Simulation summary

DFT-r2SCAN gives the sodium zirconium technetium hydride NaZrTcH₆ (F4̄3m) a cell volume V of 305.3 Å³ and a number of formula units Z of 4. DFT-PBE predicts that the titanium vanadium antimonide TiVSb (P3̄m1) has a unit cell volume of 104.3 Å³ and a number of atoms in the cell of 6. DFT-r2SCAN gives the hafnium chromium carbide Hf₂Cr₂C₃ (C2/m) a unit-cell volume (14 atoms) of 165.1 Å³ and a volume per atom of 11.79 Å³. PET-OMat-S (machine-learned potential) gives CaTaIr (P4/nmm) a volume of the conventional unit cell of 142.2 Å³ and a number of formula units Z of 2. DFT-r2SCAN predicts that BaCu2SnS4 (P3121) has a unit cell volume (Z = 3) of 555.6 Å³ and a volume per atom of 23.15 Å³. PBE+D3(BJ) gives Ga2TeSe (R3m) a cell volume V (hexagonal axes) of 324.8 Å³, a number of formula units Z of 3 and a volume per atom of 27.07 Å³. DFT-r2SCAN predicts that Ca2Y4Zn3 (I4/mmm) has a cell volume V (Z = 2) of 503.3 Å³ and a volume per atom of 27.96 Å³. SevenNet-l3i5 (machine-learned potential) gives Al₄P₃Sb (Amm2) a conventional cell volume of 365.8 Å³ and a number of formula units Z of 2. DFT-r2SCAN gives the barium copper zinc phosphide Ba₃Cu₂Zn₂P₄ (P3̄m1) a volume of the conventional unit cell of 250.6 Å³ and a number of formula units Z of 1. r2SCAN+U+rVV10 gives Cs2NiO2 (I4/mmm) a volume of the conventional unit cell (10 atoms) of 254.8 Å³ and a volume per atom of 25.48 Å³. rev-vdW-DF2 gives orthorhombic SnSe (Pnma) a cell volume (8 atoms) of 219.5 Å³. rVV10 gives InBr₂I (C2/m) a cell volume V of 286.9 Å³ and a number of formula units Z of 2.